{"compound": "RbLaCdTe₃", "space_group": "Cmcm", "method": "hybrid DFT (HSE06)", "calculated least direct gap [eV]": 2.40, "calculated band gap with spin-orbit coupling [eV]": 2.12, "calculated least direct gap with spin-orbit coupling [eV]": 2.14}
{"compound": "CaMn₂F₆", "space_group": "C2/c", "method": "r²SCAN+U", "calculated least direct gap [eV]": 4.35}
{"compound": "V₃OF₅", "space_group": "C2/m", "method": "r²SCAN+U", "calculated least direct gap [eV]": 0.28}
{"compound": "K₂NaBiSb₂", "space_group": "Ibam", "method": "r²SCAN+rVV10", "calculated least direct gap [eV]": 0.74, "calculated band gap with spin-orbit coupling [eV]": 0.30}
{"compound": "ordered Mg₀.₂Cd₀.₈Te", "space_group": "R3m", "method": "GW (G₀W₀@r²SCAN)", "calculated least direct gap [eV]": 2.03, "quasiparticle weight at valence top": 0.78, "quasiparticle weight at conduction bottom": 0.80, "calculated band gap with spin-orbit coupling [eV]": 1.78, "calculated least direct gap with spin-orbit coupling [eV]": 1.78}
{"compound": "SnTeS₄", "space_group": "C2/m", "method": "hybrid DFT (HSE06)", "calculated least direct gap [eV]": 1.65, "calculated band gap with spin-orbit coupling [eV]": 1.15, "calculated least direct gap with spin-orbit coupling [eV]": 1.61}
{"compound": "Cs6Fe2O5", "space_group": "Cm", "method": "hybrid DFT (HSE06)", "calculated least direct gap [eV]": 3.01}
{"compound": "Cs2MnAlS4", "space_group": "Fddd", "method": "hybrid DFT (HSE06)", "calculated least direct gap [eV]": 1.33}
{"compound": "BiZnO3", "space_group": "R3", "method": "DFT (r2SCAN)", "calculated least direct gap [eV]": 1.46, "calculated band gap with spin-orbit coupling [eV]": 0.81}
{"compound": "Cs₂Li₁₄Pb₃O₁₄", "space_group": "Immm", "method": "hybrid DFT (HSE06)", "calculated least direct gap [eV]": 3.59, "calculated band gap with spin-orbit coupling [eV]": 3.40, "calculated least direct gap with spin-orbit coupling [eV]": 3.61}
{"compound": "La₃Al₂TiO₉", "space_group": "C2/m", "method": "hybrid DFT (HSE06)", "calculated least direct gap [eV]": 1.40}
{"compound": "CaB₄S₇", "space_group": "Pmn2₁", "method": "hybrid DFT (HSE06)", "calculated least direct gap [eV]": 3.82, "calculated band gap with spin-orbit coupling [eV]": 3.76}
{"compound": "YGG (Y₃Ga₅O₁₂)", "system": "at the r²SCAN equilibrium geometry", "method": "CAM-B3LYP", "calculated least direct gap [eV]": 8.53, "experiment": "band gap = 6.6 eV (garnet, 298 K)"}
{"compound": "KNdCuWO₆", "space_group": "P2₁", "method": "hybrid DFT (HSE06)", "remark": "4f levels left out", "calculated least direct gap [eV]": 3.77}
{"compound": "K₃DyF₆", "space_group": "P3̄m1", "method": "hybrid DFT (HSE06)", "remark": "4f levels left out", "calculated least direct gap [eV]": 8.18, "calculated band gap with spin-orbit coupling [eV]": 8.16}
{"compound": "Ca₅CuO₆", "space_group": "C2/m", "method": "hybrid DFT (HSE06)", "calculated least direct gap [eV]": 3.08}
{"compound": "CsSrVBr₆", "space_group": "P312", "method": "hybrid DFT (HSE06)", "calculated least direct gap [eV]": 2.86}
{"compound": "Eu₂YbWO₆", "space_group": "C2/m", "method": "hybrid DFT (HSE06)", "calculated least direct gap [eV]": 0.88}
{"compound": "Sr₂ZnSbP", "space_group": "P2₁/m", "method": "hybrid DFT (HSE06)", "calculated least direct gap [eV]": 1.23, "calculated band gap with spin-orbit coupling [eV]": 0.96, "calculated least direct gap with spin-orbit coupling [eV]": 1.20}
{"compound": "NiB₂O₄", "space_group": "C2/c", "method": "hybrid DFT (HSE06)", "calculated least direct gap [eV]": 5.38}
{"compound": "beta-GaS", "space_group": "P6₃/mmc", "method": "hybrid DFT (HSE06)", "calculated least direct gap [eV]": 2.56, "experiment": "smallest direct gap = 3.05 eV (hexagonal)"}
{"compound": "Cs2Ti2O5", "space_group": "C2/m", "method": "hybrid DFT (HSE06)", "calculated least direct gap [eV]": 5.17, "calculated band gap with spin-orbit coupling [eV]": 5.17}
{"compound": "ordered PtSe₀.₅S₀.₅", "space_group": "P4̄m2", "method": "hybrid DFT (HSE06)", "calculated least direct gap [eV]": 1.53, "density [g/cm³]": 10.37, "energy above competing phases [meV/atom]": 16}
{"compound": "MnAm6Si2S14", "space_group": "P3", "method": "hybrid DFT (HSE06)", "calculated least direct gap [eV]": 0.83}